Simulation summary

| Formula | Symmetry | Theory | Remark | Result |
|---|---|---|---|---|
| FeMo$_{8}$ | I4/mmm | r²SCAN | - | stiffness coefficient c$_{11}$ 428 GPa; stiffness coefficient c$_{12}$ 170 GPa; stiffness coefficient c$_{13}$ 161 GPa; stiffness coefficient c$_{33}$ 450 GPa; stiffness coefficient c$_{44}$ 107 GPa; stiffness coefficient c$_{66}$ 103 GPa |
| WScN$_{3}$ | R3c | r²SCAN | elastically unstable | stiffness coefficient c$_{11}$ 394 GPa; stiffness coefficient c$_{12}$ 186 GPa; stiffness coefficient c$_{13}$ 114 GPa; stiffness coefficient c$_{33}$ 261 GPa; stiffness coefficient c$_{44}$ 9.6 GPa; stiffness coefficient c$_{14}$ 50.7 GPa |
| SnZrLa | I4/mmm | r²SCAN | - | stiffness coefficient c$_{11}$ 97.3 GPa; stiffness coefficient c$_{12}$ 54.7 GPa; stiffness coefficient c$_{13}$ 42.8 GPa; stiffness coefficient c$_{33}$ 121 GPa; stiffness coefficient c$_{44}$ 37.6 GPa; stiffness coefficient c$_{66}$ 66.7 GPa |
| InMn$_{7}$N$_{2}$ | P4/mmm | r²SCAN | - | stiffness coefficient c$_{11}$ 210 GPa; stiffness coefficient c$_{12}$ 64.2 GPa; stiffness coefficient c$_{13}$ 53.6 GPa; stiffness coefficient c$_{33}$ 208 GPa; stiffness coefficient c$_{44}$ 64.3 GPa; stiffness coefficient c$_{66}$ 74.0 GPa |
| VCuO$_{4}$ | Imma | r²SCAN+rVV10 | - | stiffness coefficient c$_{44}$ 8.9 GPa; stiffness coefficient c$_{55}$ 23.7 GPa; stiffness coefficient c$_{66}$ 117 GPa |
| BaMnF4 | Cmc21 | PBEsol+U | - | stiffness coefficient c$_{44}$ 21.2 GPa; stiffness coefficient c$_{55}$ 34.2 GPa; stiffness coefficient c$_{66}$ 21.0 GPa |
| W$_{3}$NbTa$_{2}$ | Cmmm | r²SCAN | - | stiffness coefficient c$_{11}$ 345 GPa; stiffness coefficient c$_{12}$ 217 GPa; stiffness coefficient c$_{13}$ 189 GPa; stiffness coefficient c$_{22}$ 343 GPa; stiffness coefficient c$_{23}$ 190 GPa; stiffness coefficient c$_{33}$ 385 GPa |
| SrYAgSe3 | P21/m | r²SCAN+rVV10 | - | stiffness coefficient c$_{44}$ 26.0 GPa; stiffness coefficient c$_{55}$ 22.6 GPa; stiffness coefficient c$_{66}$ 40.5 GPa; stiffness coefficient c$_{15}$ -6.5 GPa; stiffness coefficient c$_{25}$ 1.2 GPa; stiffness coefficient c$_{35}$ 1.0 GPa |
| CrSO$_{4}$·5H$_{2}$O | P$\bar{1}$ | r²SCAN+U+rVV10 | - | stiffness coefficient c$_{24}$ 2.9 GPa; stiffness coefficient c$_{25}$ -4.3 GPa; stiffness coefficient c$_{26}$ 1.7 GPa; stiffness coefficient c$_{34}$ 0.1 GPa; stiffness coefficient c$_{35}$ -2.7 GPa; stiffness coefficient c$_{36}$ -1.5 GPa |
| AlNaAs$_{2}$O$_{7}$ | P2$_{1}$/c | r²SCAN | - | stiffness coefficient c$_{11}$ 140 GPa; stiffness coefficient c$_{12}$ 62.2 GPa; stiffness coefficient c$_{13}$ 54.9 GPa; stiffness coefficient c$_{22}$ 138 GPa; stiffness coefficient c$_{23}$ 75.6 GPa; stiffness coefficient c$_{33}$ 222 GPa |
| Pd$_{2}$Ni$_{2}$ZrHf$_{2}$Sb$_{4}$ | Pm | r²SCAN | - | stiffness coefficient c$_{11}$ 145 GPa; stiffness coefficient c$_{12}$ 88.0 GPa; stiffness coefficient c$_{13}$ 79.2 GPa; stiffness coefficient c$_{22}$ 155 GPa; stiffness coefficient c$_{23}$ 102 GPa; stiffness coefficient c$_{33}$ 210 GPa |
| AgMgO2 | Cmmm | r²SCAN | - | stiffness coefficient c$_{11}$ 253 GPa; stiffness coefficient c$_{12}$ 58.1 GPa; stiffness coefficient c$_{13}$ 26.9 GPa; stiffness coefficient c$_{22}$ 321 GPa; stiffness coefficient c$_{23}$ 120 GPa; stiffness coefficient c$_{33}$ 274 GPa |
| CaSr$_{12}$Ba$_{5}$ | Cmmm | r²SCAN | - | stiffness coefficient c$_{11}$ 14.7 GPa; stiffness coefficient c$_{12}$ 8.6 GPa; stiffness coefficient c$_{13}$ 10.3 GPa; stiffness coefficient c$_{22}$ 24.0 GPa; stiffness coefficient c$_{23}$ 1.2 GPa; stiffness coefficient c$_{33}$ 21.8 GPa |
| high-temperature tetragonal lanthanum copper oxide | - | r²SCAN | - | stiffness coefficient c$_{11}$ 293 GPa; stiffness coefficient c$_{12}$ 80.0 GPa; stiffness coefficient c$_{13}$ 107 GPa; stiffness coefficient c$_{33}$ 278 GPa; stiffness coefficient c$_{44}$ 51.3 GPa; stiffness coefficient c$_{66}$ 61.8 GPa |
| ZnCoCa | Cm | r²SCAN | - | stiffness coefficient c$_{44}$ 57.5 GPa; stiffness coefficient c$_{55}$ 21.8 GPa; stiffness coefficient c$_{66}$ 20.6 GPa; stiffness coefficient c$_{15}$ -1.8 GPa; stiffness coefficient c$_{25}$ 7.5 GPa; stiffness coefficient c$_{35}$ 3.4 GPa |
| K3AsS4 | Pnma | r²SCAN+rVV10 | - | stiffness coefficient c$_{11}$ 36.8 GPa; stiffness coefficient c$_{12}$ 17.8 GPa; stiffness coefficient c$_{13}$ 11.3 GPa; stiffness coefficient c$_{22}$ 34.3 GPa; stiffness coefficient c$_{23}$ 12.1 GPa; stiffness coefficient c$_{33}$ 33.8 GPa |
| RhMg$_{3}$Ca | P2$_{1}$/m | r²SCAN | elastically unstable | stiffness coefficient c$_{44}$ 2.5 GPa; stiffness coefficient c$_{55}$ 18.4 GPa; stiffness coefficient c$_{66}$ 18.6 GPa; stiffness coefficient c$_{15}$ 6.4 GPa; stiffness coefficient c$_{25}$ 1.5 GPa; stiffness coefficient c$_{35}$ -6.8 GPa |
| Ag$_{2}$SrSiSe$_{2}$S$_{2}$ | C2 | r²SCAN | - | stiffness coefficient c$_{11}$ 66.7 GPa; stiffness coefficient c$_{12}$ 42.0 GPa; stiffness coefficient c$_{13}$ 23.0 GPa; stiffness coefficient c$_{22}$ 100 GPa; stiffness coefficient c$_{23}$ 37.6 GPa; stiffness coefficient c$_{33}$ 56.4 GPa |
| CuCoV4O12 | P1 | r²SCAN+U | - | stiffness coefficient c$_{11}$ 123 GPa; stiffness coefficient c$_{12}$ 51.5 GPa; stiffness coefficient c$_{13}$ 51.1 GPa; stiffness coefficient c$_{22}$ 116 GPa; stiffness coefficient c$_{23}$ 38.9 GPa; stiffness coefficient c$_{33}$ 117 GPa |
| MgFe4P12O36 | P1 | r²SCAN+U | - | stiffness coefficient c$_{56}$ 0.6 GPa |
| TlBaVO4 | Pnma | r²SCAN | - | stiffness coefficient c$_{44}$ 5.0 GPa; stiffness coefficient c$_{55}$ 31.0 GPa; stiffness coefficient c$_{66}$ 23.3 GPa |
| Sc5CrRu6 | Immm | r²SCAN | - | stiffness coefficient c$_{11}$ 248 GPa; stiffness coefficient c$_{12}$ 94.5 GPa; stiffness coefficient c$_{13}$ 133 GPa; stiffness coefficient c$_{22}$ 285 GPa; stiffness coefficient c$_{23}$ 98.4 GPa; stiffness coefficient c$_{33}$ 246 GPa |
| Ag$_{2}$Pd$_{7}$Ba$_{3}$ | R$\bar{3}$m | r²SCAN | - | stiffness coefficient c$_{11}$ 130 GPa; stiffness coefficient c$_{12}$ 70.9 GPa; stiffness coefficient c$_{13}$ 57.5 GPa; stiffness coefficient c$_{33}$ 146 GPa; stiffness coefficient c$_{44}$ 27.7 GPa; stiffness coefficient c$_{14}$ 7.7 GPa |
| MnMgO$_{2}$ | P2$_{1}$/m | r²SCAN+U | - | stiffness coefficient c$_{44}$ 94.8 GPa; stiffness coefficient c$_{55}$ 87.8 GPa; stiffness coefficient c$_{66}$ 87.0 GPa; stiffness coefficient c$_{15}$ -2.2 GPa; stiffness coefficient c$_{25}$ 13.2 GPa; stiffness coefficient c$_{35}$ -21.5 GPa |
| Zr$_{3}$ScC$_{4}$ | P2/c | r²SCAN | - | stiffness coefficient c$_{46}$ 7.3 GPa |
| TaPdZn2 | P4/mmm | r²SCAN | - | stiffness coefficient c$_{11}$ 255 GPa; stiffness coefficient c$_{12}$ 104 GPa; stiffness coefficient c$_{13}$ 155 GPa; stiffness coefficient c$_{33}$ 167 GPa; stiffness coefficient c$_{44}$ 112 GPa; stiffness coefficient c$_{66}$ 52.9 GPa |
| LiPdPaTe3 | P21/m | r²SCAN+rVV10 | - | stiffness coefficient c$_{11}$ 45.8 GPa; stiffness coefficient c$_{12}$ 23.4 GPa; stiffness coefficient c$_{13}$ 23.1 GPa; stiffness coefficient c$_{22}$ 106 GPa; stiffness coefficient c$_{23}$ 26.6 GPa; stiffness coefficient c$_{33}$ 43.8 GPa |
| Ba$_{6}$TeSe$_{3}$S$_{2}$ | C2/m | r²SCAN+rVV10 | - | stiffness coefficient c$_{46}$ -5.5 GPa |
| NiS$_{6}$F$_{2}$ | C2/m | r²SCAN+rVV10 | - | stiffness coefficient c$_{46}$ 7.0 GPa |
| Hg | Cmmm | r²SCAN | - | stiffness coefficient c$_{44}$ 0.9 GPa; stiffness coefficient c$_{55}$ 0.9 GPa; stiffness coefficient c$_{66}$ 4.3 GPa |
| C24H36F3NO2 | P1 | r²SCAN+rVV10 | - | stiffness coefficient c$_{44}$ 3.7 GPa; stiffness coefficient c$_{55}$ 7.7 GPa; stiffness coefficient c$_{66}$ 5.2 GPa; stiffness coefficient c$_{14}$ 0.7 GPa; stiffness coefficient c$_{15}$ 0.1 GPa; stiffness coefficient c$_{16}$ 0.8 GPa |
| ZnAgSrGe$_{2}$ | I$\bar{4}$m2 | r²SCAN | - | stiffness coefficient c$_{11}$ 122 GPa; stiffness coefficient c$_{12}$ 31.8 GPa; stiffness coefficient c$_{13}$ 41.5 GPa; stiffness coefficient c$_{33}$ 122 GPa; stiffness coefficient c$_{44}$ 42.0 GPa; stiffness coefficient c$_{66}$ 28.1 GPa |